Simulation summary

Formula	Space group	Theory	Bulk modulus B [GPa]
Zr2FeRu	Fm-3m	r2SCAN meta-GGA	161
KInO	C2/m	r2SCAN+rVV10	30
Cd2HgSeTe2	Imm2	GGA-PBEsol	44
ordered Ta$_{0.25}$Nb$_{0.75}$Mn	P4/mmm	r2SCAN meta-GGA	238
ordered Cs$_{0.5}$Rb$_{0.5}$HgSb$_{0.5}$P$_{0.5}$	P$\bar{3}$m1	GGA-PBEsol	26
CaY$_2$Te$_2$Se$_2$	P2/m	r2SCAN+rVV10	41
Sn$_2$GeSi$_9$	P3m1	GFN1-xTB (tight binding)	76
Zn$_2$SbTe	Amm2	MACE-MPA-0 (machine-learned potential)	35